crystal, symmetry, functional, remark, result, measured
Cd1 I6 In2 Pb1, "R3, no. 146", r2SCAN+rVV10, -, distance to the convex hull 76 meV atom⁻¹; crystal binding energy relative to isolated atoms 2.41 eV atom⁻¹; crystal density 5.21 g/cc; formation enthalpy with spin-orbit coupling -0.529 eV atom⁻¹, -
Hg1 Mg2 S3, "Fdd2, no. 43", r2SCAN, -, distance to the convex hull 34 meV atom⁻¹; crystal binding energy relative to isolated atoms 3.29 eV atom⁻¹; crystal density 4.04 g/cc; formation enthalpy with spin-orbit coupling -1.169 eV atom⁻¹, -
KEr(SeO4)2, P-3, r2SCAN, 4f levels left out, distance to the convex hull 0.0 meV atom⁻¹; crystal density 4.11 g/cc, -
Cs2PbCdF6, Fm-3m, r2SCAN, -, distance to the convex hull 1 meV atom⁻¹; crystal binding energy relative to isolated atoms 3.77 eV atom⁻¹; crystal density 5.78 g/cc; formation enthalpy with spin-orbit coupling -2.680 eV atom⁻¹, -
Na2 O6 Pt1 Te1, "P3̄1c, no. 163", r2SCAN, -, distance to the convex hull 0.0 meV atom⁻¹; crystal binding energy relative to isolated atoms 4.04 eV atom⁻¹; crystal density 6.16 g/cc; formation enthalpy with spin-orbit coupling -1.332 eV atom⁻¹, -
H1 O4 Rb1 S1, "Pc, no. 7", r2SCAN, -, distance to the convex hull 0.0 meV atom⁻¹; crystal binding energy relative to isolated atoms 4.15 eV atom⁻¹; crystal density 2.91 g/cc, H1 O4 Rb1 S1 (rhombic): density = 2.892 g/cm³ (289 K)
F6 Fr1 Mg1 Ni1, "Imma, no. 74", r2SCAN+U, -, distance to the convex hull 12 meV atom⁻¹; crystal density 5.24 g/cc; formation enthalpy with spin-orbit coupling -2.850 eV atom⁻¹, -
Br2 Cl2 Cu1 K2, "Fmmm, no. 69", r2SCAN+U+rVV10, -, distance to the convex hull 18 meV atom⁻¹; crystal density 2.97 g/cc, -
C₇H₆N₄NiS₂, "P2₁/c, no. 14", r2SCAN+rVV10, -, distance to the convex hull 245 meV atom⁻¹; crystal binding energy relative to isolated atoms 4.90 eV atom⁻¹; crystal density 1.70 g/cc, -
C₁₉H₁₈O₂, "P2₁, no. 4", r2SCAN+rVV10, -, distance to the convex hull 187 meV atom⁻¹; crystal binding energy relative to isolated atoms 5.07 eV atom⁻¹; crystal density 1.28 g/cc, -
C6H14I4N2O2Zn, P-1, r2SCAN+rVV10, -, distance to the convex hull 95 meV atom⁻¹; crystal binding energy relative to isolated atoms 3.93 eV atom⁻¹; crystal density 2.93 g/cc; formation enthalpy with spin-orbit coupling -0.421 eV atom⁻¹, -
SmNiO3, Pnma, r2SCAN+U, -, distance to the convex hull 0.0 meV atom⁻¹; crystal density 7.79 g/cc; total magnetic moment without the 4f contribution 1 μB per formula unit, -
Ba1 O8 Pu1 Te2, "C2/m, no. 12", r2SCAN+rVV10, -, distance to the convex hull 109 meV atom⁻¹; crystal binding energy relative to isolated atoms 4.92 eV atom⁻¹; crystal density 6.34 g/cc; formation enthalpy with spin-orbit coupling -2.136 eV atom⁻¹, -
C₆H₈O₂, "C2/m, no. 12", r2SCAN+rVV10, -, distance to the convex hull 266 meV atom⁻¹; crystal binding energy relative to isolated atoms 4.63 eV atom⁻¹; crystal density 1.51 g/cc, -
Ag1 Cs2 F6 Hg1, "I4/mmm, no. 139", r2SCAN, -, distance to the convex hull 4 meV atom⁻¹; crystal binding energy relative to isolated atoms 3.14 eV atom⁻¹; crystal density 6.04 g/cc; formation enthalpy with spin-orbit coupling -2.137 eV atom⁻¹, -
Tl2MgMnO6, R3, r2SCAN, -, distance to the convex hull 33 meV atom⁻¹; crystal binding energy relative to isolated atoms 4.20 eV atom⁻¹; crystal density 8.60 g/cc; formation enthalpy with spin-orbit coupling -1.568 eV atom⁻¹, -